Ti3Cu4 (I4/mmm)
functional: EAM (force field)
unit cell volume: 202.1 Å³
number of atoms in the cell: 14
volume per atom: 14.44 Å³

MgAg6 (I4/mmm)
functional: PET-OMat-S (machine-learned potential)
cell volume: 252.1 Å³
number of formula units Z: 2

Zr3TaSe8 (R-3m)
functional: GFN1-xTB (tight binding)
remark: doubtful: it relaxed to a cell whose proportions differ from the given one's by over 8%
unit cell volume (hexagonal axes): 823.9 Å³
number of formula units Z: 3

Sn3Si11 (I-4m2)
functional: DFT (PBEsol)
volume of the unit cell (Z = 2): 636.8 Å³

davemaoite (CaSiO3) (Pm-3m)
functional: AFQMC
unit cell volume: 45.72 Å³
number of atoms in the cell: 5
volume per atom: 9.145 Å³

Ta2Cu3 (I4/mmm)
functional: MACE-MPA-0 (machine-learned potential)
unit cell volume: 144.6 Å³
number of atoms in the cell: 10

ceria (CeO2)
functional: MS2
unit cell volume (12 atoms): 158.6 Å³

Ge4TeSe3 (Pmn2_1)
functional: r2SCAN+rVV10
conventional cell volume: 386.7 Å³
number of formula units Z: 2

In3GaAl2As6 (P-4m2)
functional: DFT (r2SCAN)
conventional cell volume: 306.0 Å³
number of atoms in the cell: 12

RbIn2GaI4 (P2/m)
functional: DFT-LDA
conventional cell volume (8 atoms): 302.6 Å³

YAgTeSe (P2/m)
functional: DFT (PBEsol)
cell volume (8 atoms): 203.4 Å³

Sc2Ir3Zn (P-3m1)
functional: DFT (PBEsol)
unit cell volume (Z = 1): 91.11 Å³

half-Heusler ScPdSb (F-43m)
functional: DFT (r2SCAN)
unit cell volume (Z = 4): 255.8 Å³

cubic BaTiO3
functional: DFT-LDA
unit cell volume: 61.51 Å³
number of atoms in the cell: 5

Sr2HfZrO6 (P4/m)
functional: DFT (r2SCAN)
unit cell volume (10 atoms): 138.1 Å³
volume per atom: 13.81 Å³

C8H7N3O4 (P-1)
functional: r2SCAN+rVV10
volume of the conventional unit cell (44 atoms): 406.6 Å³

CaAuGaO4 (C2/c)
functional: DFT (r2SCAN)
volume of the conventional unit cell: 1740 Å³
number of atoms in the cell: 140

PtPdSi2 (P2_1/m)
functional: MACE-MPA-0 (machine-learned potential)
unit cell volume: 119.8 Å³
number of atoms in the cell: 8
volume per atom: 14.98 Å³

Mn2FeGa3 (P4/mmm)
functional: DFT (r2SCAN)
volume of the conventional unit cell (Z = 1): 82.20 Å³

Fe8N7 (R-3m)
functional: DFT (r2SCAN)
cell volume V (hexagonal axes, 45 atoms): 487.8 Å³

SrSnS2 (Cm)
functional: hybrid DFT (HSE06)
unit cell volume (Z = 2): 214.4 Å³

K2Ag4Se3 (C2/m)
functional: DFT (PBE)
unit cell volume (Z = 4): 933.5 Å³
volume per atom: 25.93 Å³

Mg2C2O3Se3 (C2)
functional: SevenNet-l3i5 (machine-learned potential)
volume of the unit cell: 407.3 Å³
number of formula units Z: 2

Y4PNS2 (P2/m)
functional: DFT (PBEsol)
conventional cell volume: 154.4 Å³
number of formula units Z: 1
volume per atom: 19.30 Å³